Computed values

r2SCAN+rVV10 run on InGaS3 (Cmc21), (010) surface finished: surface energy γ = 0.14 J/m2
DFT (r2SCAN) run on Hg3Rh2Sc3 (P-62m), (20-21) surface plane finished: surface energy γ = 1.19 J/m2
vdW-DF2 run on RuW2Ta3 (P4/mmm), (110) surface plane, 6.8 Å thick (remark: doubtful: it includes the strain energy of another functional's geometry) finished: surface energy γ = 2.41 J/m2
hybrid DFT (HSE06) run on La2Si2O7 (C2/m), (110) surface, 5.7 Å film finished: surface energy γ = 0.92 J/m2
WC run on Ag3Pt (R-3m), (11-20) surface plane, 4.2 Å thick (remark: doubtful: it includes the strain energy of another functional's geometry) finished: surface energy γ = 1.71 J/m2
DFT (r2SCAN) run on anti-CdI2-type tantalum hemicarbide, (01-11) surface plane, top layer Ta, then C finished: surface energy γ = 2.68 J/m2
DFT (r2SCAN) run on Au3Y (Pmmn), (010) surface plane, top layer a half layer of YAu, then Au finished: surface energy γ = 1.15 J/m2
DFT (r2SCAN) run on Fe13Ge2 (C2/m), (11-1) surface plane finished: surface energy γ = 2.42 J/m2
hybrid DFT (HSE06) run on strontium pyroniobate (C2/m), (110) surface plane, 11.2 Å thick finished: surface energy γ = 0.51 J/m2
DFT (r2SCAN) run on CdAg2GeTe4 (I-42m), (105) surface plane (remark: perhaps lowered by a distortion) finished: surface energy γ = 0.30 J/m2
DFT (r2SCAN) run on HfGa24Ge5O48 (P2/m), (101) surface plane finished: surface energy γ = 0.87 J/m2
DFT (r2SCAN) run on AuCa2N (Cmcm), (150) surface plane (remark: perhaps lowered by a distortion) finished: surface energy γ = 0.69 J/m2
DFT (r2SCAN) run on Cu3ErSe3 (P-31m), (11-21) surface plane finished: surface energy γ = 0.35 J/m2
r2SCAN+rVV10 run on Ba3As2P (P-62m), (10-11) surface finished: surface energy γ = 0.72 J/m2
hybrid DFT (HSE06) run on Al3Ru (P42/mnm), (100) surface plane, 9.7 Å thick (remark: doubtful: it includes the strain energy of another functional's geometry) finished: surface energy γ = 2.42 J/m2
optB88-vdW run on MoTiHf2N2 (Amm2), (010) surface plane, 7.5 Å thick (remark: doubtful: it includes the strain energy of another functional's geometry) finished: surface energy γ = 2.73 J/m2